Calculated properties

[DFT (r2SCAN)] RuTiCa2O6 (P21/c, monoclinic): mean Bader charge (Ca) = 1.61 e, mean Bader charge (Ti) = 2.29 e, mean Bader charge (Ru) = 1.88 e, mean Bader charge (O) = -1.23 e
[r2SCAN+rVV10] C10H8CaO11Zn (P2/c, monoclinic): mean Bader charge (Ca) = 1.70 e, mean Bader charge (Zn) = 1.37 e, mean Bader charge (H) = 0.49 e, mean Bader charge (C) = 0.69 e, mean Bader charge (O) = -1.26 e
[DFT (r2SCAN)] Al3CuHf2 (Cm, monoclinic): mean Bader charge (Hf) = 1.16 e, mean Bader charge (Cu) = -1.80 e, mean Bader charge (Al) = -0.17 e
[DFT (r2SCAN)] Ga4PdNiSr2 (Amm2, orthorhombic): mean Bader charge (Sr) = 1.35 e, mean Bader charge (Ni) = -0.72 e, mean Bader charge (Pd) = -1.06 e, mean Bader charge (Ga) = -0.23 e
[DFT (r2SCAN)] Mo5Cs2O16 (C2/c, monoclinic): mean Bader charge (Cs) = 0.93 e, mean Bader charge (Mo) = 2.79 e, mean Bader charge (O) = -0.99 e
[DFT (r2SCAN)] Rh3Sr3Si2 (Pnma, orthorhombic): mean Bader charge (Sr) = 1.30 e, mean Bader charge (Rh) = -1.35 e, mean Bader charge (Si) = 0.08 e
[DFT (r2SCAN)] Bi2RbF8 (C2/m, monoclinic): mean Bader charge (Rb) = 0.92 e, mean Bader charge (Bi) = 2.43 e, mean Bader charge (F) = -0.72 e
[r2SCAN+rVV10] C12H8Cl2N4Pd (P21/c, monoclinic): mean Bader charge (Pd) = 0.79 e, mean Bader charge (C) = 0.35 e, mean Bader charge (N) = -1.25 e, mean Bader charge (H) = 0.14 e, mean Bader charge (Cl) = -0.57 e
[DFT (r2SCAN)] Ni3MgSi2 (P63/mmc, hexagonal): mean Bader charge (Mg) = 1.64 e, mean Bader charge (Ni) = -0.71 e, mean Bader charge (Si) = 0.25 e
[DFT (r2SCAN)] Na2YAcF8 (I-4m2): mean Bader charge (Na) = 0.92 e, mean Bader charge (Y) = 2.41 e, mean Bader charge (Ac) = 2.47 e, mean Bader charge (F) = -0.84 e
[r2SCAN+rVV10] MgSrRbI5 (C2/c, monoclinic): mean Bader charge (Rb) = 0.85 e, mean Bader charge (Sr) = 1.55 e, mean Bader charge (Mg) = 1.65 e, mean Bader charge (I) = -0.81 e
[r2SCAN+rVV10] C10H20Cl2N4Pd (P21/c, monoclinic): mean Bader charge (N) = -1.27 e, mean Bader charge (H) = 0.05 e, mean Bader charge (Pd) = 0.73 e, mean Bader charge (C) = 0.45 e, mean Bader charge (Cl) = -0.58 e